Simulation summary

At the HSE06 level, LiCeCuCl6 [P-1] shows a theoretical min. direct gap of 1.41 eV.
At the HSE06 level, Sr on Ag's site in AgCdInS3 [Cm] shows a donor level (0/+) above E_v of 1.23 eV and a donor level (0/+) below E_c of 0.02 eV.
According to r²SCAN, Ti6Ni7Zn16 intermetallic [Fm-3m] has a Ti 3d PDOS at E_F (states/eV/Ti atom) of 1.22, a Ni 3d PDOS at E_F (states/eV/Ni atom) of 0.55 and a Zn 3d PDOS at E_F (states/eV/Zn atom) of 0.014.
According to r²SCAN+rVV10, the cobalt zirconium bromide CoZr6Br15 [Im-3m] has a theoretical band gap of 1.2 eV.
According to r²SCAN, Sr3AsClBr2 [P4/mmm] (+0.5% biaxial strain in the (001) plane) has a cell volume per atom of 34 Å³/atom.
At the r²SCAN level, Ga2Li2MgPd2Zn [P-4m2] shows an ε_2^inter(0.5 eV) of 50, an ε_2^inter(0.75 eV) of 26, an ε_2^inter(1 eV) of 15, an ε_2^inter(1.25 eV) of 7.1, an ε_2^inter(1.5 eV) of 4.3 and an ε_2^inter(2 eV) of 3.1.
At the r²SCAN level, the yttrium copper phosphide YCu2P2 [P-3m1] shows a shear modulus μ of 46.9 GPa, an elastic modulus (E) of 123 GPa, a Poisson coefficient of 0.31, a ρ of 5.49 g/cc, a K of 111 GPa and a universal anisotropic index of 0.66.
According to r²SCAN+rVV10, Co3MnSe4 [P4/nmm] has a total magnetic moment per atom of 0.0 μ_B/atom.
At the HSE06 level, the zirconium tungsten boride ZrWB4 [Immm] shows a theoretical band gap of 0.0 eV.
At the r²SCAN level, a (001)-oriented surface of TiNb4 intermetallic [Fmmm] (outermost layer Nb, subsurface Nb, Nb and Nb) shows an electron work function of 4.6 eV.
At the r²SCAN level, a (100)-oriented surface of YAuAl intermetallic [Pnma] (outermost layer Y, subsurface Al) shows an outward relaxation of surface Y atoms relative to the slab center of -0.29 Å.
At the MS1 level, AlBP2 [P3m1] (+1.5% uniaxial strain along [1-100]) shows a cell volume per atom of 16 Å³/atom.